Crystal & Space group & Functional & Remark & Net moment per formula unit [μB] \\
\hline
Li2HfTeO6 & R3 & r²SCAN+D3 & - & 0.00 \\
BaAc9Ge2S8 & P4/nmm & DFT-r2SCAN & - & 0.00 \\
Ga2Al2SeS5 & Pmc21 & optB86b-vdW & - & 0.00 \\
monoclinic SrEuGa$_8$ & C2/m & DFT-r2SCAN & another spin order may be lower & 6.93 \\
ErAlSi2 & P-3m1 & r²SCAN+SOC & another spin order may be lower & 2.72 \\
trigonal CoIr & P$\bar{3}$m1 & LDA (VWN) & other calculations of this phase find no net moment & 1.55 \\
monoclinic LaCu$_5$S$_4$ & P2/m & DFT-PBE & - & 0.00 \\
monoclinic AlIBr$_4$ & C2 & rev-vdW-DF2 & - & 0.00 \\
triclinic iridium ditelluride & - & r²SCAN+rVV10 & - & 0.00 \\
orthorhombic Cu$_2$PSe$_4$F & Fmm2 & r²SCAN+rVV10 & - & 0.00 \\
RuHfSr2O6 & I4/m, no. 87 & SCAN & - & 2.0 \\
orthorhombic KAg$_2$CoO$_3$ & Pnma & DFT-r2SCAN & - & 0.00 \\